| Formula | Space group | System | Method | Remark | Result |
|---|---|---|---|---|---|
| CaZrV₂O₈ | I4̄m2 | Nb replacing Zr | DD-RSH-CAM | - | (+1/0) defect level above the top of the valence band 3.77 eV; (+1/0) defect level below the bottom of the conduction band 1.58 eV |
| Mg2SiSe4 | Pnma | Si on Se's site, site 8d at 0.17 0.52 0.25 | r²SCAN with HSE06 band edges | further charges may be stable | (0/-1) defect level above the top of the valence band 1.89 eV; (0/-1) defect level below the bottom of the conduction band 1.18 eV; (-1/-2) defect level above the top of the valence band 2.58 eV; (-1/-2) defect level below the bottom of the conduction band 0.48 eV |
| Pb₂ZrTiO₆ | R3m | interstitial Mo | HSE06 hybrid DFT | further charges may be stable | (+6/+4) defect level above the top of the valence band 1.56 eV; (+6/+4) defect level below the bottom of the conduction band 2.34 eV; (+2/+1) defect level above the top of the valence band 2.77 eV; (+2/+1) defect level below the bottom of the conduction band 1.13 eV |
| Be2TeSe | I-42d | Te vacancy | r²SCAN with HSE06 band edges | - | (+2/+1) defect level above the top of the valence band 1.47 eV; (+2/+1) defect level below the bottom of the conduction band 1.49 eV; (+1/0) defect level above the top of the valence band 1.69 eV; (+1/0) defect level below the bottom of the conduction band 1.27 eV; (0/-2) defect level above the top of the valence band 2.43 eV; (0/-2) defect level below the bottom of the conduction band 0.52 eV |
| W₇MoSe₁₆ | P6̄m2 | native W interstitial | HSE06 hybrid DFT | - | (-1/-2) defect level above the top of the valence band 1.27 eV; (-1/-2) defect level below the bottom of the conduction band 0.21 eV |
| MgZrN2 | I41/amd | Al on Zr's site | HSE06 hybrid DFT | - | (0/-1) defect level above the top of the valence band 0.00 eV; (0/-1) defect level below the bottom of the conduction band 1.60 eV |
| HfO2 | Pca21 | Ta on Hf's site next to interstitial H | HSE06 hybrid DFT | - | (-2/-3) defect level above the top of the valence band 5.24 eV; (-2/-3) defect level below the bottom of the conduction band 0.85 eV |
| amorphous Al3O3N | - | Al vacancy, mean over sites | r2SCAN meta-GGA | the same calculation in HSE06 failed its lab check in oxides; a learned potential made the glass | (-1/-2) defect level above the top of the valence band 1.27 eV; (-2/-3) defect level above the top of the valence band 1.81 eV; (-1/-3) defect level above the top of the valence band 1.54 eV |